DFT results

Formula; Space group; experimental value; Method; Result
rhombohedral Fe6ZnAlC2; R-3m, rhombohedral; -; DFT (r2SCAN); "shear modulus 91 GPa; Young's modulus 230 GPa"
NaCrGe2O6; C2/c; -; r2SCAN+U; "shear modulus 55.8 GPa; Young's modulus 141 GPa; Poisson ratio 0.26; density 4.59 g/cm³; hydrostatic bulk modulus 91.8 GPa; universal anisotropy index 1.3"
MgZrZn11; C2/m; -; DFT (r2SCAN); "shear modulus 60.0 GPa; Young's modulus 149 GPa; Poisson ratio 0.24; density 7.07 g/cm³; hydrostatic bulk modulus 94.3 GPa; universal anisotropy index 0.39"
LiHg2InS4; I-42m; -; r2SCAN+rVV10; "shear modulus 15 GPa; Young's modulus 40 GPa"
LaScCo4B4; P4/mmm; -; DFT (r2SCAN); "shear modulus 100 GPa; Young's modulus 251 GPa; Poisson ratio 0.25; density 6.62 g/cm³; hydrostatic bulk modulus 165 GPa; universal anisotropy index 0.42"
monoclinic La2Cr2Si2N; C2/m, monoclinic; -; DFT (r2SCAN); "shear modulus 66.2 GPa; Young's modulus 161 GPa; Poisson ratio 0.22; density 5.76 g/cm³; hydrostatic bulk modulus 95.1 GPa; universal anisotropy index 0.32"
spinel Ni2CoS4; -; -; DFT (r2SCAN); "shear modulus 44.7 GPa; Young's modulus 115 GPa; Poisson ratio 0.28; density 4.71 g/cm³; hydrostatic bulk modulus 87.9 GPa; universal anisotropy index 0.07"
rhombohedral HfGe(BO3)2; R-3, rhombohedral; -; DFT (r2SCAN); "shear modulus 56.0 GPa; Young's modulus 147 GPa; Poisson ratio 0.31; density 5.50 g/cm³; hydrostatic bulk modulus 123 GPa; universal anisotropy index 1.2"
Sn4Te3Se; P2/c; -; r2SCAN+rVV10; "shear modulus 28 GPa; Young's modulus 69 GPa"
cubic HfCoRhAl; F-43m, cubic; -; DFT (r2SCAN); "shear modulus 90.1 GPa; Young's modulus 232 GPa; Poisson ratio 0.29; density 10.4 g/cm³; hydrostatic bulk modulus 183 GPa; universal anisotropy index 0.17"
monoclinic IrCuZn; C2/m, monoclinic; -; DFT (r2SCAN); "shear modulus 63.6 GPa; Young's modulus 172 GPa; Poisson ratio 0.35; density 13.5 g/cm³; hydrostatic bulk modulus 193 GPa; universal anisotropy index 1.6"
Sc4CuAl3; P4/mmm; -; DFT (r2SCAN); "shear modulus 44.7 GPa; Young's modulus 114 GPa; Poisson ratio 0.27; density 3.59 g/cm³; hydrostatic bulk modulus 83.8 GPa; universal anisotropy index 4.6"
tetragonal Cu2MgGeTe4; I-42m, tetragonal; -; r2SCAN+rVV10; "shear modulus 21.4 GPa; Young's modulus 56.5 GPa; Poisson ratio 0.32; density 5.44 g/cm³; hydrostatic bulk modulus 52.6 GPa; universal anisotropy index 0.80"
monoclinic YbBO3; C2/c, monoclinic; -; DFT (r2SCAN); "shear modulus 105 GPa; Young's modulus 263 GPa"
orthorhombic CuNb2O6; I222, orthorhombic; -; DFT (r2SCAN); "shear modulus 81 GPa; Young's modulus 209 GPa"
trigonal CaLaZn2Si2; P-3m1, trigonal; -; DFT (r2SCAN); "shear modulus 51.1 GPa; Young's modulus 123 GPa; Poisson ratio 0.20; density 4.64 g/cm³; hydrostatic bulk modulus 65.9 GPa; universal anisotropy index 0.43"
tetragonal LaRuIrP2; P4/nmm, tetragonal; -; DFT (r2SCAN); "shear modulus 90.4 GPa; Young's modulus 231 GPa; Poisson ratio 0.28; density 9.66 g/cm³; hydrostatic bulk modulus 171 GPa; universal anisotropy index 0.04"
V5Ga4; P63/mcm; -; DFT (r2SCAN); "shear modulus 89.4 GPa; Young's modulus 208 GPa; Poisson ratio 0.17; density 6.88 g/cm³; hydrostatic bulk modulus 103 GPa; universal anisotropy index 0.14"
hexagonal Mg5Hg3; P63/mcm, hexagonal; -; DFT (r2SCAN); "shear modulus 26.6 GPa; Young's modulus 67.2 GPa; Poisson ratio 0.26; density 6.96 g/cm³; hydrostatic bulk modulus 46.9 GPa; universal anisotropy index 0.09"
orthorhombic La3Rh2Pt2Ge4; Immm, orthorhombic; -; DFT (r2SCAN); "shear modulus 46.4 GPa; Young's modulus 123 GPa; Poisson ratio 0.33; density 9.44 g/cm³; hydrostatic bulk modulus 117 GPa; universal anisotropy index 0.16"
C8H10Cl2MnN4O2; C2/c; -; r2SCAN+rVV10; "shear modulus 5.4 GPa; Young's modulus 14.7 GPa; Poisson ratio 0.36; density 1.86 g/cm³; hydrostatic bulk modulus 17.1 GPa; universal anisotropy index 1.2"
monoclinic CuMnTeO6; Pc, monoclinic; -; DFT (r2SCAN); "shear modulus 66 GPa; Young's modulus 179 GPa"
triclinic GdLuY2RuBr5; P1, triclinic; -; r2SCAN+U; "shear modulus 15 GPa; Young's modulus 36 GPa"
triclinic KGdYCl4; P1, triclinic; -; DFT (r2SCAN); "shear modulus 18 GPa; Young's modulus 45 GPa"
Co; Fm-3m; "Young's modulus 199.7 GPa (β (fcc), 298 K); Co (P63/mmc): shear modulus 75 GPa"; DFT (r2SCAN); "shear modulus 107 GPa; Young's modulus 276 GPa"
monoclinic TlPO3; P21/c, monoclinic; -; DFT (r2SCAN); "shear modulus 8.9 GPa; Young's modulus 24.3 GPa; Poisson ratio 0.36; density 5.74 g/cm³; hydrostatic bulk modulus 28.4 GPa; universal anisotropy index 3.0"
tetragonal SrAgIn2Sn; I4mm, tetragonal; -; DFT (r2SCAN); "shear modulus 23.4 GPa; Young's modulus 60.7 GPa; Poisson ratio 0.30; density 6.68 g/cm³; hydrostatic bulk modulus 49.3 GPa; universal anisotropy index 0.27"
orthorhombic Y2CuAu; Amm2, orthorhombic; -; DFT (r2SCAN); "shear modulus 15.1 GPa; Young's modulus 42.5 GPa; Poisson ratio 0.41; density 7.98 g/cm³; hydrostatic bulk modulus 79.3 GPa; universal anisotropy index 8.9"
ZnMn3Fe8O16; R3m; -; r2SCAN+U; "shear modulus 67.0 GPa; Young's modulus 178 GPa; Poisson ratio 0.33; density 5.02 g/cm³; hydrostatic bulk modulus 175 GPa; universal anisotropy index 0.52"
eta-carbide W6Fe6C; -; -; DFT (r2SCAN); "shear modulus 134 GPa; Young's modulus 344 GPa; Poisson ratio 0.28; density 14.4 g/cm³; hydrostatic bulk modulus 265 GPa; universal anisotropy index 0.00"
rhombohedral Ba3Bi2Te2S4; R-3m, rhombohedral; -; r2SCAN+rVV10; "shear modulus 20.6 GPa; Young's modulus 51.9 GPa; Poisson ratio 0.26; density 5.67 g/cm³; hydrostatic bulk modulus 35.7 GPa; universal anisotropy index 1.4"
monoclinic BaSrAs4; Pm, monoclinic; -; r2SCAN+rVV10; "shear modulus 21.8 GPa; Young's modulus 56.5 GPa; Poisson ratio 0.30; density 5.36 g/cm³; hydrostatic bulk modulus 45.3 GPa; universal anisotropy index 1.7"